MACE-MPA-0 (machine-learned potential) predicts that ordered Hf0.5Ti0.5O2 in P-4m2 has a unit cell volume (6 atoms) of 64.26 Å³ and a volume per atom of 10.71 Å³.
HSE06 predicts that Cs2PbI4 in C2/m has a cell volume (14 atoms) of 697.6 Å³ and a volume per atom of 49.83 Å³.
r²SCAN predicts that MgSe4Te2Zn5 in P31m has a volume of the conventional unit cell of 303.1 Å³ and a number of formula units Z of 1.
r²SCAN+rVV10 gives Hf3S5 in P-1 a unit cell volume of 1318 Å³, a number of atoms in the cell of 64 and a volume per atom of 20.59 Å³.
Stillinger-Weber (force field) predicts that Hg2SSe in P3m1 has a volume of the unit cell of 106.3 Å³, a number of formula units Z of 1 and a volume per atom of 26.57 Å³.
LDA predicts that CSi5 in P3m1 has a conventional cell volume (6 atoms) of 96.87 Å³.
r²SCAN gives Mo5Nb in Cmmm a volume of the unit cell (Z = 2) of 191.8 Å³.
r²SCAN+rVV10 gives Nb3Ru6Ti2Al in Immm a conventional cell volume of 355.4 Å³ and a number of atoms in the cell of 24.
PET-OMat-S (machine-learned potential) predicts that Sb2SiZn in R3m has a unit-cell volume (hexagonal axes, 12 atoms) of 344.4 Å³.
PBEsol gives B2GaNP2 in P3m1 a volume of the conventional unit cell (Z = 1) of 70.09 Å³.
PBEsol gives Hg2S3Sn4Te3 in Pm a unit cell volume of 343.3 Å³ and a number of formula units Z of 1.
r²SCAN predicts that Al3Cu2RhZr3 in P-62m has a cell volume V of 151.1 Å³, a number of formula units Z of 1 and a volume per atom of 16.79 Å³.
r²SCAN gives Nb3Sb2Te5 in I-43m a unit cell volume of 968.4 Å³, a number of formula units Z of 4 and a volume per atom of 24.21 Å³.
PET-OMat-S (machine-learned potential) predicts that ordered Ta0.5Nb1.5PdSi2 in Cm has a volume of the conventional unit cell (20 atoms) of 309.7 Å³.
r²SCAN gives Cu2SnGeAs4 in I-4 a volume of the unit cell of 359.9 Å³, a number of formula units Z of 2 and a volume per atom of 22.50 Å³.
PBEsol+U predicts that CsOsF6 in R-3m has a volume of the conventional unit cell (hexagonal axes) of 445.6 Å³ and a number of formula units Z of 3.
N12 gives NbNi2 in C2/m a unit cell volume (6 atoms) of 76.19 Å³.
r²SCAN+rVV10 predicts that AgGa2NaO4 in I-4 has a cell volume V of 209.1 Å³, a number of formula units Z of 2 and a volume per atom of 13.07 Å³.
r²SCAN+rVV10 gives O2Sn in P42/nmc a volume of the unit cell (Z = 2) of 67.65 Å³.
LDA predicts that CoFePbTa in F-43m has a volume of the unit cell of 227.9 Å³, a number of formula units Z of 4 and a volume per atom of 14.24 Å³.
PBE predicts that rutile HfO2 in P42/mnm (remark: doubtful) has a unit cell volume of 77.32 Å³ and a number of atoms in the cell of 6.
r²SCAN gives AuLiTe in Fddd a cell volume V (48 atoms) of 1272 Å³.
r²SCAN predicts that RhRuY3 in P21/c has a unit cell volume (Z = 4) of 463.6 Å³ and a volume per atom of 23.18 Å³.
HISS gives ordered In0.5GaAl0.5NAs in Pm a volume of the conventional unit cell of 135.9 Å³ and a number of atoms in the cell of 8.